First-principles data

compound, space group, functional, result
In1 Mg1 Y2, #225, r2SCAN-L, conventional cell volume (16 atoms) 420.0 Å³
Ni2 Tc1 U1, #123, r2SCAN meta-GGA, unit cell volume 56.92 Å³; number of atoms in the cell 4; volume per atom 14.23 Å³
Cd2Hg3STe4, Cm, r2SCAN meta-GGA, unit cell volume (20 atoms) 667.4 Å³; volume per atom 33.37 Å³
N1 Ti1 Zr2, #71, r2SCAN+SOC, cell volume 135.4 Å³; number of formula units Z 2; volume per atom 16.92 Å³
As1 Mg1 P1 Sn1, #24, PET-OMAD-S (machine-learned potential), volume of the conventional unit cell 417.8 Å³; number of atoms in the cell 16
As1 Be1 H1 Mg1, #156, GGA-PBEsol, volume of the unit cell (Z = 1) 50.90 Å³; volume per atom 12.72 Å³
SrZnF4, Cmc21, r2SCAN meta-GGA, cell volume V (24 atoms) 328.0 Å³
Al6 Mo2 Sc7 Ti1, #5, PET-OMAD-S (machine-learned potential), unit-cell volume (Z = 2) 582.4 Å³
Be4 Cr3 N7, #146, r2SCAN meta-GGA, "volume of the unit cell (hexagonal axes, Z = 3) 373.0 Å³; volume per atom 8.880 Å³"
alpha-Bi, -, GGA-PBE, cell volume (hexagonal axes) 220.2 Å³; number of atoms in the cell 6; volume per atom 36.70 Å³
Li8HfO6, R-3, GGA-PBEsol, "cell volume V (hexagonal axes, 45 atoms) 393.8 Å³"
In3AlSb4, Cm, r2SCAN meta-GGA, unit cell volume 539.9 Å³; number of atoms in the cell 16
Be1 Ir2 Zn1, #225, r2SCAN meta-GGA, unit cell volume 197.1 Å³; number of atoms in the cell 16
Al4 Fe7 Ga1, #164, r2SCAN meta-GGA, unit cell volume (Z = 1) 150.6 Å³
Mn1 Pt9 Zr2, #123, HISS, volume of the conventional unit cell (Z = 1) 188.2 Å³
Li3 S4 Sb1, #50, r2SCAN+rVV10, unit cell volume (Z = 2) 332.0 Å³